Calculated properties

With HSE06, we obtain for tetragonal CaMgScAg<sub>3</sub> [I4/mmm, #139] a formation energy of -0.23 eV/atom. Calculations on rhombohedral Cu<sub>2</sub>MgSe<sub>2</sub> [R-3m, #166] with r²SCAN shifted to the HSE06 gap yield a calculated onset above band gap of 0.04 eV, an onset of direct absorption at 10 per μm of 2.83 eV, a direct absorption at 589 nm of 5.2 per μm and an efficiency of an ideal solar cell 0.5 μm thick by direct absorption of 31.0 %. Calculations on tetragonal Ba<sub>2</sub>AgTeO<sub>6</sub> [I4/m, #87] (at 300 K) with r2SCAN yield a lattice thermal conductivity of 2.5 W/(m K), an isotopically pure lattice thermal conductivity of 2.5 W/(m K), a lattice thermal conductivity in 100 nm grains of 2.0 W/(m K), a lattice thermal diffusivity of 1.1 mm²/s, an isochoric heat capacity of 2.34 MJ/(m³ K) and a heat capacity weighted anharmonic linewidth percent of frequency of 4.1. Calculations on monoclinic Ba<sub>2</sub>CaP<sub>2</sub> [P2<sub>1</sub>/c, #14] with r²SCAN+SOC yield a undoped conductivity over relaxation time (900 K) of 0.00014 ×10¹⁸ per Ω m s. With r2SCAN, we obtain for trigonal Y<sub>2</sub>Pt<sub>3</sub>PdAl<sub>2</sub> [P3m1, #156] (-1.5% uniaxial strain along [0001]) a mean transverse strain of 0.438 %. With r²SCAN+SOC, we obtain for LiSn(NH2)3 [P21/c] a r2SCAN gap with the coupling of 3.17 eV. With r2SCAN, we obtain for tetragonal BaZnGa<sub>6</sub> [P4/mmm, #123] a states at the Fermi level per eV per atom of its element (Ba 5d) of 0.23, a states at the Fermi level per eV per atom of its element (Zn 3d) of 0.010, a states at the Fermi level per eV per atom of its element (Ga 4s) of 0.050 and a states at the Fermi level per eV per atom of its element (Ga 4p) of 0.23. Calculations on S<sub>Se</sub> (q = 0) (next to 3 Hg and 1 Zn) in monoclinic HgZnSSe [Pm, #6] (32-atom cell, from the pure elements) with N12 (remark: doubtful: it includes the strain energy of another functional's geometry) yield a formation energy of -0.01 eV. Calculations on orthorhombic La<sub>2</sub>MgZnSe<sub>5</sub>(0 1 0) [Cmc2<sub>1</sub>, #36] (terminated by Se over Se, from the bulk band edges) with HSE06 yield a surface ionization energy of 6.20 eV. With HSE06, we obtain for Se on Cl's site in AuCl [I41/amd] a transition level above valence band (0/-1) of 1.15 eV and a transition level below conduction band (0/-1) of 1.00 eV. Calculations on trigonal ZrVGe<sub>2</sub> [P-3m1, #164] with r2SCAN yield a density of 6.36 g/cm³, an energy above competing phases of 321 meV/atom, a cohesive energy of 4.87 eV/atom and a states at Fermi level of 0.45 per eV per atom. With HSE06, we obtain for rhombohedral Mg<sub>2</sub>Zn<sub>3</sub>Al [R-3m, #166] (+1.6% biaxial strain in the (0001) plane) a density of states within about 0.2 eV of the Fermi level of 0.290 states/eV per atom, an energy relative to the unstrained cell of 1.957 meV/atom and a mean in-plane stress, positive in tension of 0.414 GPa. Calculations on tetragonal Sr<sub>2</sub>Cu<sub>3</sub>AlGe<sub>4</sub> [P-4m2, #115] with r2SCAN yield a highest phonon energy of 39 meV. Calculations on rhombohedral SiP (silicon monophosphide) [R-3m, #166] with r²SCAN+rVV10 yield a shear modulus of 33.0 GPa, a Young's modulus of 78.8 GPa, a Poisson ratio of 0.19, a density of 2.39 g/cm³, a hydrostatic bulk modulus of 29.8 GPa and a universal anisotropy index of 5.4. In experiments on SiP (Cmc21), the density is 2.4 g/cm³ (powder). Calculations on tetragonal MgInBr<sub>2</sub>Cl [P4/mmm, #123] (+1% uniaxial strain along [110]) with HSE06 yield a mean transverse strain of -0.261 %. Calculations on orthorhombic Hf<sub>2</sub>Ti<sub>2</sub>N<sub>4</sub>SO [Amm2, #38] with r2SCAN yield a formation energy of -1.90 eV/atom. Calculations on monoclinic K<sub>2</sub>MnV<sub>4</sub>O<sub>12</sub> [P2<sub>1</sub>/c, #14] with r²SCAN+U yield an elastic constant (C11) of 47.1 GPa, an elastic constant (C12) of 14.7 GPa, an elastic constant (C13) of 31.1 GPa, an elastic constant (C22) of 39.8 GPa, an elastic constant (C23) of 33.1 GPa and an elastic constant (C33) of 90.9 GPa. Calculations on B on Si's site next to interstitial F in zinc-blende SiGe [F-43m] (an ordered alloy) with r2SCAN (remark: B_Si–F_i(0) can rearrange into a lower defect; B_Si–F_i can rearrange into a lower defect; B_Si(-1) can rearrange into a lower defect; F_i(+1) can rearrange into a lower defect; F_i can rearrange into a lower defect) yield a binding energy (positive if they attract) (B_Si(-1) + F_i(+1) → B_Si–F_i(0)) of 0.50 eV. Calculations on C<sub>Si</sub> in glassy SiO<sub>2</sub> with HSE06 (remark: this method failed its lab check; a learned potential made the glass; HSE06 spreads holes too much in silica; often metastable) yield a standard deviation over sites of the transition level above valence band (0/-1) of 0.54 eV. Calculations on cubic Ti<sub>4</sub>Cu<sub>8</sub>In<sub>3</sub>Al [Pm-3m, #221] with r2SCAN yield a density of 7.66 g/cm³, a cohesive energy of 4.00 eV/atom and a states at Fermi level of 0.415 per eV per atom. With HSE06, we obtain for tetragonal LaAsO<sub>4</sub> (lanthanum orthoarsenate) [I4<sub>1</sub>/amd, #141] (-1% biaxial strain in the (001) plane) a lattice constant a of 7.329 Å, a lattice constant c of 6.602 Å, a density of 5.204 g/cm³, a mean distance to the nearest neighbour of 1.815 Å, a shortest distance from La to its first shell of neighbours of 2.430 Å and a longest distance from La to its first shell of neighbours of 2.575 Å. With r2SCAN, we obtain for YMnC2 [Amm2] (remark: metallic, and in good metals electrons carry most of the heat) a bulk over shear modulus of 1.42, a longitudinal sound speed of 7.09 km/s, a transverse sound speed of 4.27 km/s, a mean sound speed of 4.72 km/s, a Debye temperature of 601 K and a minimum lattice thermal conductivity of 1.6 W/(m K). With r2SCAN, we obtain for monoclinic La<sub>4</sub>Ni<sub>2</sub>Pd<sub>5</sub> [P2/m, #10] an electrons per atom (filled shells, La 5d) of 2.1, a band centre from the Fermi level (filled shells, La 5d) of -2.48 eV, an electrons per atom (filled shells, La 4f) of 0.2, a band centre from the Fermi level (filled shells, La 4f) of -2.18 eV, an electrons per atom (filled shells, Ni 3d) of 8.9 and a band centre from the Fermi level (filled shells, Ni 3d) of -1.59 eV. Calculations on orthorhombic ZrTi<sub>3</sub>Ge<sub>2</sub> [Fmm2, #42] (+1.6% uniaxial strain along [100]) with r2SCAN yield a lattice constant a of 5.248 Å, a lattice constant b of 9.025 Å, a lattice constant c of 8.773 Å, a density of 6.075 g/cm³, a mean distance to the nearest neighbour of 2.676 Å and a shortest distance from Ge to its first shell of neighbours of 2.624 Å. With PET-OMat-S (machine-learned potential), we obtain for monoclinic VP<sub>4</sub> (vanadium tetraphosphide) [C2/m, #12] (remark: without LO-TO splitting) a highest zone-center phonon of 452 cm-1. Calculations on trigonal Cr<sub>3</sub>Nb<sub>6</sub>O<sub>11</sub> [P-3m1, #164] with r²SCAN+U yield a resistivity times mean free path along worst axis of 121 ×10⁻¹⁶ Ω m² and a spin polarisation of current of -19 %. Calculations on the (10-10) surface of La3Ga5HfO14 [P321] (ending in Ga over O, from the bulk band edges) with HSE06 yield a surface ionization energy of 8.72 eV. With r2SCAN, we obtain for TaPt3Al2 [P4/mmm] a mean Bader basin volume (Ta) of 13.7 Å³, a mean Bader basin volume (Pt) of 21.9 Å³ and a mean Bader basin volume (Al) of 5.1 Å³. With HSE06, we obtain for Hg<sub>Al</sub> in cubic Ti<sub>3</sub>Al (trititanium aluminide) [Pm-3n, #223] (1 in 8) a density of states within about 0.4 eV of the Fermi level of 0.906 states/eV per atom. With MACE-MPA-0 (machine-learned potential), we obtain for rhombohedral VSi<sub>4</sub>C<sub>5</sub> [R3m, #160] a formation energy of -0.17 eV/atom. With r²SCAN+rVV10, we obtain for C6H6Cl2HgN2O [P-1] a nearest neighbours (O–H) of 0.98 Å, a nearest neighbours (C–H) of 1.08 Å, a nearest neighbours (C–N) of 1.28 Å, a nearest neighbours (H–Cl) of 2.22 Å, a nearest neighbours (Hg–N) of 2.37 Å and a nearest neighbours (Hg–Cl) of 2.45 Å. With r2SCAN, we obtain for orthorhombic La<sub>2</sub>Pt<sub>3</sub>Ge [Fmmm, #69] an electrons per atom (filled shells, Ge 4s) of 1.4, a band centre from the Fermi level (filled shells, Ge 4s) of -8.85 eV, an electrons per atom (filled shells, Ge 4p) of 2.8 and a band centre from the Fermi level (filled shells, Ge 4p) of -3.00 eV.